{"compound": "SrCr(BO3)2", "space_group": "R-3", "method": "r2SCAN+rVV10", "enthalpy of formation [eV atom⁻¹]": -2.69}
{"compound": "TiSiC2", "space_group": "#115", "method": "PBEsol", "enthalpy of formation [eV atom⁻¹]": -0.11}
{"compound": "Bi3Sn3Au2Mg", "space_group": "#160", "method": "r2SCAN", "enthalpy of formation [eV atom⁻¹]": -0.08}
{"compound": "KBeB3N4", "space_group": "C2", "method": "r2SCAN", "enthalpy of formation [eV atom⁻¹]": -1.23}
{"compound": "HfCs2F6", "space_group": "#164", "method": "r2SCAN+rVV10", "enthalpy of formation [eV atom⁻¹]": -3.76}
{"compound": "ordered HgS0.5Se0.5", "space_group": "#8", "method": "LDA", "remark": "doubtful: it includes the strain energy of another functional's geometry", "enthalpy of formation [eV atom⁻¹]": -0.20}
{"compound": "ordered ReSe1.5S0.5", "space_group": "#44", "method": "r2SCAN+rVV10", "enthalpy of formation [eV atom⁻¹]": -0.49}
{"compound": "NiTi3S6", "space_group": "R-3", "method": "r2SCAN", "enthalpy of formation [eV atom⁻¹]": -1.40}
{"compound": "Cs3SbO4", "space_group": "#62", "method": "r2SCAN+rVV10", "enthalpy of formation [eV atom⁻¹]": -1.77}
{"compound": "ordered Sc0.5In0.5N", "space_group": "#115", "method": "LDA", "enthalpy of formation [eV atom⁻¹]": -1.09}
{"compound": "CuYSe2", "space_group": "#14", "method": "r2SCAN", "enthalpy of formation [eV atom⁻¹]": -1.42}
{"compound": "CuCsSO4", "space_group": "#216", "method": "r2SCAN", "enthalpy of formation [eV atom⁻¹]": -1.44}
{"compound": "LaRhO3", "space_group": "Pnma", "method": "r2SCAN+rVV10", "enthalpy of formation [eV atom⁻¹]": -2.45}
{"compound": "VScBa2O6", "space_group": "#166", "method": "r2SCAN+rVV10", "enthalpy of formation [eV atom⁻¹]": -3.24}
{"compound": "Ta3Si2", "space_group": "#127", "system": "spin-paired calculation", "method": "PBE", "enthalpy of formation [eV atom⁻¹]": -0.56}
{"compound": "Nb4ScC5", "space_group": "#139", "method": "r2SCAN", "enthalpy of formation [eV atom⁻¹]": -0.68}
{"compound": "In2CdSe4", "space_group": "#156", "method": "HSE06+D3", "enthalpy of formation [eV atom⁻¹]": -0.58}
{"compound": "ordered Cd0.5Zn0.5S0.5Se0.5", "space_group": "#160", "method": "PBE", "enthalpy of formation [eV atom⁻¹]": -0.65}
{"compound": "Y2NiCrO6", "space_group": "P21/c", "method": "r2SCAN+U", "enthalpy of formation [eV atom⁻¹]": -2.88}
{"compound": "CoTc2B2", "space_group": "#71", "method": "r2SCAN", "enthalpy of formation [eV atom⁻¹]": -0.33}
{"compound": "K2CoI3F", "space_group": "Cm", "method": "r2SCAN+U", "enthalpy of formation [eV atom⁻¹]": -1.50}
{"compound": "TaLiO2", "space_group": "#194", "method": "r2SCAN", "enthalpy of formation [eV atom⁻¹]": -2.59}
{"compound": "InMgSc", "space_group": "#189", "method": "r2SCAN", "enthalpy of formation [eV atom⁻¹]": -0.37}
{"compound": "YPS", "space_group": "Pnma", "method": "r2SCAN", "enthalpy of formation [eV atom⁻¹]": -1.80}